Computed values

| Formula | Space group | Theory | Remark | Magnetic moment [μB/formula unit] |
|---|---|---|---|---|
| B₃MnNb | No. 63 | r²SCAN | - | 0.00 |
| Al₂AuCuTe₄ | No. 82 | HSE06+D3 | - | 0.00 |
| CrO₆W | No. 12 | r2SCAN+rVV10 | - | 0.00 |
| RuBrF4 | P1 | r2SCAN+rVV10 | - | 0.00 |
| AgCo2O4 | P2/c | r2SCAN+U | - | 0.00 |
| I₂Sr | No. 136 | HSE | - | 0.00 |
| Ca2BeN2 | P21/c | r²SCAN | - | 0.00 |
| CaO₃P | No. 12 | r²SCAN | - | 0.00 |
| MnNi10 | C2/m | r²SCAN | another spin order may be lower | 10.34 |
| InO₃V | No. 161 | GGA-PBEsol | - | 1.97 |
| BiCTi₂ | No. 166 | r²SCAN | - | 0.33 |
| Au₃KMg₂ | No. 191 | r²SCAN | - | 0.00 |
| Ba₁₆GeO₁₇ | No. 11 | r2SCAN+rVV10 | - | 0.00 |
| Ce₂Ge₄O₁₆PbTh | No. 21 | r²SCAN | - | 0.00 |
| KBeAs | Pnma | HSE | - | 0.00 |
| ScAuAl | P-62c | r²SCAN | - | 0.00 |
| BaO₆Ru₂Sr | No. 44 | HSE | another spin order may be lower | 4.0 |
| B₄MoTi₃W₂ | No. 38 | r²SCAN | - | 0.00 |
| AgBrCl | No. 8 | r2SCAN+rVV10 | - | 0.00 |
| half-Heusler BiCePd | - | GGA-PBE | other calculations of this phase find no net moment | 1.00 |
| KLi₃Nb₄O₈ | No. 164 | r²SCAN | - | 0.00 |
| CoFeSe₂ | No. 115 | HSEsol | - | 0.00 |
| CGeMn₃ | No. 140 | GGA-PBE | - | 5.21 |
| Al₃C₂Fe₆Mn₃ | No. 123 | r²SCAN | the magnetic order is undecided | 12.63 |
| Fe₂IrOs | No. 225 | r²SCAN | - | 0.00 |
| Be₇CaCu₁₆Ge₈Te₃₂ | No. 81 | HSEsol | - | 0.00 |
| BeCl₄Li₂ | No. 62 | r²SCAN | - | 0.00 |
| ORb₆ | No. 65 | optB86b-vdW | - | 0.00 |
| Hf₂NiO₆ | No. 60 | r2SCAN+U | - | 0.00 |
| Br₆SbY | No. 162 | HSE06+D3 | - | 0.00 |
| O₄SnTi | No. 65 | r²SCAN | - | 0.00 |
| In31IrTe16Se32 | Cm | r2SCAN+rVV10 | - | 0.00 |